AuCr3O8 (C2/m) was studied in r²SCAN+U, where its heat capacity at 50 K and constant volume equals 48 J/(mol K), its heat capacity at 100 K and constant volume equals 100 J/(mol K), its heat capacity at 200 K and constant volume equals 174 J/(mol K), its heat capacity at 298 K and constant volume equals 216 J/(mol K), its heat capacity at 600 K and constant volume equals 269 J/(mol K) and its heat capacity at 1000 K and constant volume equals 287 J/(mol K).

Within r2SCAN, Sr2LaSbO6 (R-3) is found to have a heat capacity at 50 K and constant volume of 49 J/(mol K), a heat capacity at 100 K and constant volume of 107 J/(mol K), a heat capacity at 200 K and constant volume of 173 J/(mol K), a heat capacity at 298 K and constant volume of 205 J/(mol K), a heat capacity at 600 K and constant volume of 236 J/(mol K) and a heat capacity at 1000 K and constant volume of 244 J/(mol K).

Cs2ZrCl6 (Fm-3m) was studied in r²SCAN+rVV10, where its heat capacity at 50 K and constant volume equals 101.7 J/(mol K), its heat capacity at 100 K and constant volume equals 160.2 J/(mol K), its heat capacity at 200 K and constant volume equals 201.6 J/(mol K), its heat capacity at 298 K and constant volume equals 213.3 J/(mol K), its heat capacity at 600 K and constant volume equals 221.4 J/(mol K) and its heat capacity at 1000 K and constant volume equals 223.2 J/(mol K).

Within r²SCAN+rVV10, potassium praseodymium sulfide (KPrS2) (R-3m, rhombohedral) is found to have a heat capacity at 50 K and constant volume of 28.8 J/(mol K), a heat capacity at 100 K and constant volume of 64.0 J/(mol K), a heat capacity at 200 K and constant volume of 88.0 J/(mol K), a heat capacity at 298 K and constant volume of 94.0 J/(mol K), a heat capacity at 600 K and constant volume of 98.4 J/(mol K) and a heat capacity at 1000 K and constant volume of 99.2 J/(mol K).

Within r2SCAN, LiZn(SO4)F (Pnma) is found to have a heat capacity at 50 K and constant volume of 24.0 J/(mol K), a heat capacity at 100 K and constant volume of 62.4 J/(mol K), a heat capacity at 200 K and constant volume of 112.0 J/(mol K), a heat capacity at 298 K and constant volume of 139.2 J/(mol K), a heat capacity at 600 K and constant volume of 176.0 J/(mol K) and a heat capacity at 1000 K and constant volume of 189.6 J/(mol K).

magnesium zinc nitride (Mg2ZnN2) (C2/m, monoclinic) was studied in r2SCAN, where its heat capacity at 50 K and constant volume equals 12.5 J/(mol K), its heat capacity at 100 K and constant volume equals 37.0 J/(mol K), its heat capacity at 200 K and constant volume equals 74.5 J/(mol K), its heat capacity at 298 K and constant volume equals 95.0 J/(mol K), its heat capacity at 600 K and constant volume equals 115.5 J/(mol K) and its heat capacity at 1000 K and constant volume equals 121.5 J/(mol K).

intermetallic Co2Al5 (P6_3/mmc, hexagonal) was studied in r2SCAN, where its heat capacity at 50 K and constant volume equals 14.7 J/(mol K), its heat capacity at 100 K and constant volume equals 65.8 J/(mol K), its heat capacity at 200 K and constant volume equals 128.1 J/(mol K), its heat capacity at 298 K and constant volume equals 150.5 J/(mol K), its heat capacity at 600 K and constant volume equals 168.0 J/(mol K) and its heat capacity at 1000 K and constant volume equals 172.2 J/(mol K).

Within r²SCAN+U, calcium chromium oxide (Ca2Cr2O7) (C2/m, monoclinic) is found to have a heat capacity at 50 K and constant volume of 40 J/(mol K), a heat capacity at 100 K and constant volume of 99 J/(mol K), a heat capacity at 200 K and constant volume of 173 J/(mol K), a heat capacity at 298 K and constant volume of 210 J/(mol K), a heat capacity at 600 K and constant volume of 252 J/(mol K) and a heat capacity at 1000 K and constant volume of 266 J/(mol K).

Cs2PuO2Cl4 (C2/m, monoclinic) was studied in r²SCAN+rVV10, where its heat capacity at 50 K and constant volume equals 99.9 J/(mol K), its heat capacity at 100 K and constant volume equals 153.9 J/(mol K), its heat capacity at 200 K and constant volume equals 189.9 J/(mol K), its heat capacity at 298 K and constant volume equals 203.4 J/(mol K), its heat capacity at 600 K and constant volume equals 216.9 J/(mol K) and its heat capacity at 1000 K and constant volume equals 221.4 J/(mol K).

Within r²SCAN+rVV10, potassium zinc arsenide (KZnAs) (P-6m2, hexagonal) is found to have a heat capacity at 50 K and constant volume of 29.7 J/(mol K), a heat capacity at 100 K and constant volume of 54.0 J/(mol K), a heat capacity at 200 K and constant volume of 68.1 J/(mol K), a heat capacity at 298 K and constant volume of 71.7 J/(mol K), a heat capacity at 600 K and constant volume of 74.1 J/(mol K) and a heat capacity at 1000 K and constant volume of 74.4 J/(mol K).

CsAcMo2O8 (P-3m1) was studied in r2SCAN, where its heat capacity at 50 K and constant volume equals 94 J/(mol K), its heat capacity at 100 K and constant volume equals 148 J/(mol K), its heat capacity at 200 K and constant volume equals 204 J/(mol K), its heat capacity at 298 K and constant volume equals 234 J/(mol K), its heat capacity at 600 K and constant volume equals 275 J/(mol K) and its heat capacity at 1000 K and constant volume equals 289 J/(mol K).

zirconium copper silicide (ZrCuSi) (Pnma, orthorhombic) was studied in r2SCAN, where its heat capacity at 50 K and constant volume equals 12.9 J/(mol K), its heat capacity at 100 K and constant volume equals 37.8 J/(mol K), its heat capacity at 200 K and constant volume equals 60.3 J/(mol K), its heat capacity at 298 K and constant volume equals 67.5 J/(mol K), its heat capacity at 600 K and constant volume equals 72.9 J/(mol K) and its heat capacity at 1000 K and constant volume equals 74.1 J/(mol K).